r2SCAN meta-GGA run on ordered In0.2Ga0.8Sb [Imm2] finished: conventional cell volume = 600.2 Å³, number of atoms in the cell = 20
DFT (PBE) run on Ca2Ir2Si [C2/c] finished: conventional cell volume = 411.2 Å³, number of atoms in the cell = 20
r2SCAN meta-GGA run on La2NiSi2 [C2/m] finished: conventional cell volume = 449.0 Å³, number of formula units Z = 4, volume per atom = 22.45 Å³
PBE+D4 run on BaBiO2I [Cmcm] finished: conventional cell volume (20 atoms) = 514.1 Å³, volume per atom = 25.70 Å³
DFT (PBEsol) run on Co2Pd3Mn4 [C2/m] finished: conventional cell volume = 233.3 Å³, number of formula units Z = 2
r2SCAN+rVV10 run on MgCd7Te16 [P-1] finished: conventional cell volume (24 atoms) = 734.9 Å³
r2SCAN+rVV10 run on MgH2F4 [P21/c] finished: conventional cell volume = 128.1 Å³, number of atoms in the cell = 14
rev-vdW-DF2 run on cubic Nb3Sn finished: conventional cell volume = 149.4 Å³, number of atoms in the cell = 8, volume per atom = 18.68 Å³
HSE06 hybrid DFT run on SrZnP [C2/m] finished: conventional cell volume = 286.3 Å³, number of formula units Z = 4, volume per atom = 23.86 Å³
r2SCAN meta-GGA run on Ga3AlPBi3 [Pmm2] finished: conventional cell volume = 229.8 Å³, number of formula units Z = 1
r2SCAN+rVV10 run on AuNbSbTe4 [Cmc21] finished: conventional cell volume (Z = 4) = 806.7 Å³
r2SCAN meta-GGA run on Ca3Bi2Sc3S4 [P-3m1] finished: conventional cell volume = 280.3 Å³, number of atoms in the cell = 12, volume per atom = 23.36 Å³
PBE+U run on Tl2LiFeF6 [P-3m1] finished: conventional cell volume (10 atoms) = 162.9 Å³, volume per atom = 16.29 Å³
r2SCAN+rVV10 run on Ba3Sc4O9 [R-3] finished: conventional cell volume (hexagonal axes) = 684.4 Å³, number of atoms in the cell = 48, volume per atom = 14.26 Å³
DFT (PBEsol) run on PtS2 [Pa-3] finished: conventional cell volume = 196.8 Å³, number of formula units Z = 4, volume per atom = 16.40 Å³
GFN1-xTB (tight binding) run on BN [P-6m2] finished: conventional cell volume = 37.04 Å³, number of formula units Z = 2
rigid-ion Morse (force field) run on Ba3SiO5 [I4/mcm] finished: conventional cell volume = 611.5 Å³, number of atoms in the cell = 36, volume per atom = 16.99 Å³
r2SCAN+U run on MnV2O7 [P21] finished: conventional cell volume = 283.8 Å³, number of atoms in the cell = 20
DFT (PBE) run on Ta2VC3 [I4/mmm] finished: conventional cell volume = 127.8 Å³, number of atoms in the cell = 12, volume per atom = 10.65 Å³
PET-OMat-S (machine-learned potential) run on HgAsP [I212121] finished: conventional cell volume = 308.3 Å³, number of formula units Z = 4
DFT (PBEsol) run on CuGaSi2O6 [R3] finished: conventional cell volume (hexagonal axes, Z = 3) = 267.5 Å³, volume per atom = 8.918 Å³
DFT (PBEsol) run on Rb2ScSbS4 [P2/m] finished: conventional cell volume (Z = 1) = 201.3 Å³
PET-OMat-S (machine-learned potential) run on NiCr3C4 [Pmmm] finished: conventional cell volume (Z = 1) = 67.50 Å³, volume per atom = 8.438 Å³
HSE06 hybrid DFT run on NbZrMo4 [F-43m] finished: conventional cell volume (Z = 4) = 418.5 Å³
HSE06 hybrid DFT run on MgSn2O5 [Cmcm] finished: conventional cell volume (32 atoms) = 413.4 Å³
MACE-MPA-0 (machine-learned potential) run on Rb2AsCl5 [I4mm] finished: conventional cell volume = 536.3 Å³, number of atoms in the cell = 16
DFT (PBEsol) run on CuAgHgSnS2Se2 [P1] finished: conventional cell volume (16 atoms) = 382.3 Å³, volume per atom = 23.90 Å³
r2SCAN+rVV10 run on ScRhO3 [R-3] finished: conventional cell volume (hexagonal axes, Z = 6) = 331.5 Å³
r2SCAN meta-GGA run on Sc2FeSi2 [C2/m] finished: conventional cell volume (Z = 4) = 329.2 Å³
r2SCAN+rVV10 run on Cr5O9Cl6 [Pm] finished: conventional cell volume = 403.4 Å³, number of formula units Z = 1, volume per atom = 20.17 Å³
HSE06 hybrid DFT run on Mn6GaGe [P4/mmm] (remark: doubtful) finished: conventional cell volume = 130.4 Å³, number of atoms in the cell = 8, volume per atom = 16.30 Å³
PBE+D3(BJ) run on Cd2SeTe [R3m] finished: conventional cell volume (hexagonal axes) = 373.9 Å³, number of formula units Z = 3